Calculated properties

HSE06 gives LaAg2IrO6 (P21/c) a max. abs. magnetic moment per Ir atom (within atomic spheres) of 0.89 Bohr magnetons and a max. abs. magnetic moment per O atom (within atomic spheres) of 0.15 Bohr magnetons.
HSE06 gives Ba2CaReO6 (barium calcium rhenium oxide) (Fm-3m) a max. abs. magnetic moment per Re atom (within atomic spheres) of 0.45 Bohr magnetons.
HSE06 predicts that BaPtTaO6 (barium platinum tantalum oxide) (P312) has a max. abs. magnetic moment per Pt atom (within atomic spheres) of 0.36 Bohr magnetons and a max. abs. magnetic moment per O atom (within atomic spheres) of 0.17 Bohr magnetons.
HSE06 gives Sr3ScCrO6 (R-3c) a max. abs. magnetic moment per Cr atom (within atomic spheres) of 2.42 Bohr magnetons.
HSE06 gives Ba2CuTi2F14 (barium copper titanium fluoride) (C2/c) a max. abs. magnetic moment per Cu atom (within atomic spheres) of 0.80 Bohr magnetons.
HSE06 predicts that NiGaAlO4 (nickel gallium aluminum oxide) (Imma) has a max. abs. magnetic moment per Ni atom (within atomic spheres) of 1.69 Bohr magnetons.
HSE06 predicts that Mn2OCl2 (Fddd) has a max. abs. magnetic moment per Mn atom (within atomic spheres) of 4.10 Bohr magnetons.
HSE06 gives CeGaSn2Cl8 (P-1) a max. abs. magnetic moment per Ce atom (within atomic spheres) of 0.98 Bohr magnetons.
HSE06 predicts that Sr3TcO6 (strontium technetium oxide) (P2_1/c) has a max. abs. magnetic moment per Tc atom (within atomic spheres) of 0.54 Bohr magnetons.
HSE06 gives KV4O10 (potassium vanadium oxide) (Cm) a max. abs. magnetic moment per V atom (within atomic spheres) of 0.38 Bohr magnetons.
HSE06 gives HgZnCoF6 (P-31c) a max. abs. magnetic moment per Co atom (within atomic spheres) of 2.66 Bohr magnetons.
HSE06 gives C9H20ClO3PV (P-1) a max. abs. magnetic moment per V atom (within atomic spheres) of 0.70 Bohr magnetons and a max. abs. magnetic moment per O atom (within atomic spheres) of 0.10 Bohr magnetons.
HSE06 gives SrCaIrO6 (strontium calcium iridium oxide) (P-31c) a max. abs. magnetic moment per Ir atom (within atomic spheres) of 0.44 Bohr magnetons.
HSE06 predicts that TlMnH2Cl8 (C2/m) has a max. abs. magnetic moment per Mn atom (within atomic spheres) of 3.73 Bohr magnetons.
HSE06 predicts that K2WBr2Cl4 (I4/m) has a max. abs. magnetic moment per W atom (within atomic spheres) of 1.21 Bohr magnetons.
HSE06 predicts that K2Mn(SeO3)2 (R-3m) has a max. abs. magnetic moment per Mn atom (within atomic spheres) of 4.32 Bohr magnetons.